Computed values

r2SCAN predicts that Mn4CoIrSi2 (P-4m2) has a net magnetic moment μ of 0.62 μB per atom.
r2SCAN predicts that Sr2Ag3RuO6 (C2/m, no. 12) has a Bader volume averaged over Ag sites of 24.2 Å^3, a Bader volume averaged over Sr sites of 16.9 Å^3, a Bader volume averaged over Ru sites of 10.0 Å^3 and a Bader volume averaged over O sites of 13.7 Å^3.
r²SCAN+rVV10 gives InGa3Sb4 (P-43m) a B0 of 53 GPa.
r2SCAN gives recoil-free γ-ray resonance absorption by iridium-193 in Ca2Ir2Ga3Al (Cm, no. 8) a mean IS (vs. metallic Ir) of 0.96 mm/s.
r2SCAN predicts that monazite-type SrSeO4 has an enthalpy of formation of -1.86 eV per atom. When it is measured, the formation enthalpy is -1143 kJ/mol, or -1.974 eV/atom (298 K).
r²SCAN on a learned potential's paths predicts that O migration by the vacancy mechanism in BaNb2O6 (Pbam) (charge: -2, path: the easiest) has a migration energy of 0.50 eV.
r2SCAN predicts that Fe4RuIr3 (I4/mmm, no. 139) has a net magnetic moment μ of 0.00 μB per atom.
r²SCAN with HSE06 band edges gives the Nb3Au2/SiGe(110) interface (remark: this method failed its lab check) an n-type Schottky barrier of 0.63 eV and a p-type Schottky barrier of 0.41 eV.
r2SCAN predicts that Ba3TiSn2O9 (P-3m1, no. 164) has a maximum polar LO phonon wavenumber of 752 cm-1.
HSE06 gives a (010) film of Zr2O (about 8 Å thick, with Hf for the outermost Zr) a computed Eg of 0.00 eV.
r2SCAN gives the (001) surface of MnAl6 (Cmcm) (ending in half a plane of Al over Al) a Δz of surface Al (positive away from the slab center) of -0.19 angstrom.
r²SCAN with spin–orbit coupling gives positive charge carriers (holes) in zinc-blende BN a Seebeck coefficient at 900 K and a carrier concentration of 1e+18 cm⁻³ of 733 uV/K, a Seebeck coefficient at 900 K and a carrier concentration of 1e+19 cm⁻³ of 535 uV/K, a Seebeck coefficient at 900 K and a carrier concentration of 1e+20 cm⁻³ of 338 uV/K and a Seebeck coefficient at 900 K and a carrier concentration of 1e+21 cm⁻³ of 154 uV/K.